Computed values

BaCa2CuSi2O8 (P-3m1) / DFT (PBEsol) / volume of the conventional unit cell 172.1 Å³ / number of formula units Z 1 / volume per atom 12.30 Å³
Sb2SeTe2 (R3m, rhombohedral) / PBE+D4 / volume of the conventional unit cell (hexagonal axes) 887.5 Å³ / number of atoms in the cell 30
NaTiO3 (P4mm, tetragonal) / DFT (PBEsol) / volume of the conventional unit cell (Z = 1) 65.27 Å³
Ru5Ir7 (Cm) / DFT (r2SCAN) / volume of the conventional unit cell (Z = 2) 333.6 Å³ / volume per atom 13.90 Å³
Cu2In (I4/mmm, tetragonal) / AM05 / volume of the conventional unit cell 86.55 Å³ / number of formula units Z 2
In5GaAs3Sb3 (P3m1, trigonal) / DFT (PBEsol) / volume of the conventional unit cell 365.1 Å³ / number of formula units Z 1 / volume per atom 30.42 Å³
HfPtS2Se2 (P-3m1) / rev-vdW-DF2 / volume of the conventional unit cell 133.2 Å³ / number of formula units Z 1
Cu2CdSiS2Se2 (C2) / DFT (PBEsol) / volume of the conventional unit cell (16 atoms) 323.2 Å³